Simulation summary

orthorhombic CoCrO4 (cobalt chromate) (space group #62) | DFT-PBEsol | conventional cell volume (Z = 4) 248.2 Å³
orthorhombic Ba2CuF6 (space group #64) | PET-OMat-S (machine-learned potential) | cell volume (Z = 4) 581.5 Å³ | volume per atom 16.15 Å³
FeSi-type PdGa | DFT (LDA) | volume of the unit cell (Z = 4) 113.0 Å³ | volume per atom 14.12 Å³
Ta2Ti4C3N3 (space group P3m1) | DFT-PBEsol | unit cell volume 120.2 Å³ | number of formula units Z 1